Formula, Symmetry, Case, Method, Maximum distance from Cu to its first-shell neighbors [Å], Relative change in volume ΔV/V_0 [%]
ordered Cu3Al0.5Ga0.5, Pmm2, pressurized to 5 GPa, GGA-PBEsol, 2.561, -3.041